Simulation summary

Compound; Space group; Method; Result
V2CuTe4; Fd-3m, no. 227; r2SCAN+rVV10; "avg. Bader charge (Cu) 0.23 e; avg. Bader charge (V) 1.15 e; avg. Bader charge (Te) -0.63 e"
Ga4Rh4Ba3; I-43m, no. 217; DFT-r2SCAN; "avg. Bader charge (Ba) 1.18 e; avg. Bader charge (Rh) -0.86 e; avg. Bader charge (Ga) -0.02 e"
Ni2Pd; I4/mmm; DFT-r2SCAN; "avg. Bader charge (Ni) 0.13 e; avg. Bader charge (Pd) -0.26 e"
ScAuCaTe3; Cmcm, no. 63; r2SCAN+rVV10; "avg. Bader charge (Ca) 1.49 e; avg. Bader charge (Au) -0.50 e; avg. Bader charge (Sc) 1.70 e; avg. Bader charge (Te) -0.90 e"
In4Sr4Ba5; I4/m, no. 87; DFT-r2SCAN; "avg. Bader charge (Ba) 0.91 e; avg. Bader charge (Sr) 1.12 e; avg. Bader charge (In) -2.21 e"
V3NbMn2O12; C2/m, no. 12; r2SCAN+U; "avg. Bader charge (Mn) 1.66 e; avg. Bader charge (Nb) 2.83 e; avg. Bader charge (V) 2.33 e; avg. Bader charge (O) -1.09 e"
Ag3Te2; P4mm, no. 99; r2SCAN+rVV10; "avg. Bader charge (Ag) 0.15 e; avg. Bader charge (Te) -0.22 e"
AlZn3Cu2; Fddd, no. 70; DFT-r2SCAN; "avg. Bader charge (Cu) -0.48 e; avg. Bader charge (Zn) -0.09 e; avg. Bader charge (Al) 1.25 e"
NiZn3; Pm-3m; DFT-r2SCAN; "avg. Bader charge (Ni) -0.29 e; avg. Bader charge (Zn) 0.10 e"
C16H13N3O5; P21, no. 4; r2SCAN+rVV10; avg. Bader charge (O) -0.63 e
InNiCoMn; F-43m, no. 216; DFT-r2SCAN; "avg. Bader charge (Mn) 0.55 e; avg. Bader charge (Co) -0.30 e; avg. Bader charge (Ni) -0.52 e; avg. Bader charge (In) 0.27 e"
Ag2CoLa8; C2/m, no. 12; DFT-r2SCAN; "avg. Bader charge (La) 0.58 e; avg. Bader charge (Co) -1.55 e; avg. Bader charge (Ag) -1.54 e"
Hf2Si; Pnma, no. 62; DFT-r2SCAN; "avg. Bader charge (Hf) 0.90 e; avg. Bader charge (Si) -1.79 e"
BaYPt10; Pmmm; DFT-r2SCAN; "avg. Bader charge (Ba) 1.36 e; avg. Bader charge (Y) 1.99 e; avg. Bader charge (Pt) -0.33 e"
Np2AcK3Se6; C2/m, no. 12; r2SCAN+rVV10; "avg. Bader charge (K) 0.80 e; avg. Bader charge (Ac) 1.98 e; avg. Bader charge (Np) 1.81 e; avg. Bader charge (Se) -1.33 e"
Ca2Zn5Al; Cmcm; DFT-r2SCAN; "avg. Bader charge (Ca) 1.36 e; avg. Bader charge (Zn) -0.54 e; avg. Bader charge (Al) -0.03 e"
WVTi; Imma, no. 74; DFT-r2SCAN; "avg. Bader charge (Ti) 1.29 e; avg. Bader charge (V) 0.19 e; avg. Bader charge (W) -1.47 e"
Sc3MgAu4; R-3m; DFT-r2SCAN; "avg. Bader charge (Sc) 1.66 e; avg. Bader charge (Mg) 1.58 e; avg. Bader charge (Au) -1.64 e"
Pt4CaP2; P42/mnm, no. 136; DFT-r2SCAN; "avg. Bader charge (Ca) 1.44 e; avg. Bader charge (Pt) -0.35 e; avg. Bader charge (P) -0.01 e"
HgAg2Cs3F9; P-3m1, no. 164; DFT-r2SCAN; "avg. Bader charge (Cs) 0.92 e; avg. Bader charge (Ag) 1.21 e; avg. Bader charge (Hg) 1.32 e; avg. Bader charge (F) -0.72 e"
Pd2AgF5; C2/m, no. 12; DFT-r2SCAN; "avg. Bader charge (Ag) 0.84 e; avg. Bader charge (Pd) 1.19 e; avg. Bader charge (F) -0.64 e"
ZrCrAgS4; P2/m, no. 10; DFT-r2SCAN; "avg. Bader charge (Ag) 0.57 e; avg. Bader charge (Cr) 1.40 e; avg. Bader charge (Zr) 2.19 e; avg. Bader charge (S) -1.04 e"
Au6Pt6Sr; Immm, no. 71; DFT-r2SCAN; "avg. Bader charge (Sr) 1.50 e; avg. Bader charge (Pt) -0.19 e; avg. Bader charge (Au) -0.06 e"
Hf6ZnSn2; P-62m; DFT-r2SCAN; "avg. Bader charge (Hf) 0.93 e; avg. Bader charge (Zn) -1.93 e; avg. Bader charge (Sn) -1.81 e"